DFT results

Q: What does HSE06 give for a N(O)-Sn(Hf) pair in monoclinic HfO₂?
A: The metastable (4+/3+) transition level above the valence band is 1.26 eV, the metastable (4+/3+) transition level below the conduction band is 4.43 eV, the metastable (3+/2+) triple donor level above the valence band is 1.04 eV, the metastable (3+/2+) triple donor level below the conduction band is 4.64 eV, the metastable (+/0) donor level above the valence band is 1.76 eV and the metastable (+/0) donor level below the conduction band is 3.92 eV.

Task: estimate the r2SCAN result for InPd₃ (Pmmn).
Answer: ρλ along the worst axis 13.5 ×10⁻¹⁶ Ω m²

Q: What does r²SCAN + SOC give for positive charge carriers (holes) in Ag₂AsAuS₄ (I4̄) (remark: The undoped crystal's own electrons and holes change the coefficient by 10 μV/K or more up to 10¹⁸ per cm³ at 300 K, up to 10¹⁹ at 600 K and up to 10²⁰ at 900 K, and the second set's often at heavier doping and lower temperature too. Those values, of which some even have their sign reversed, hang on the gap, and on giving electrons and holes the same relaxation time. r2SCAN usually makes a gap too narrow. HSE06 gives these bands a gap of 0.83 eV)?
A: The thermoelectric power at 300 K and a carrier density of 1e+18 cm⁻³ is 451 uV/K, the thermoelectric power at 300 K and a carrier density of 1e+19 cm⁻³ is 367 uV/K, the thermoelectric power at 300 K and a carrier density of 1e+20 cm⁻³ is 241 uV/K and the thermoelectric power at 300 K and a carrier density of 1e+21 cm⁻³ is 116 uV/K.

Task: estimate the r²SCAN+rVV10 result for C₁₂H₁₄AgN₃O₃S (Pc).
Answer: number of electrons in occupied 2p states per N atom 3.6, occupied N 2p band center relative to the valence band maximum -5.62 eV, number of electrons in occupied 1s states per H atom 0.6, occupied H 1s band center relative to the valence band maximum -6.18 eV, number of electrons in occupied 3p states per S atom 1.5 and occupied S 3p band center relative to the valence band maximum -7.22 eV

Q: What does r2SCAN give for Cd₂P₄Sr₃ (C2/m)?
A: The minimum optical phonon frequency ω_min at the Γ point (imaginary modes negative) is 79.14 1/cm.

Q: What does r²SCAN+U+rVV10 give for Br₆Cs₂MnSr (P3̄m1)?
A: The convex hull distance ΔE_hull is 45 meV per atom and the volumetric mass density is 4.04 g/cm^3.

Task: estimate the r²SCAN+rVV10 and r²SCAN result for SrIn2Se4 (Cccm).
Answer: effective LO phonon energy ħω_LO 24 meV

Q: What does r²SCAN + SOC give for FeHf₄P (P4/mcc)?
A: The μ_orb of Fe (spins ∥ c) is 0.061 μB.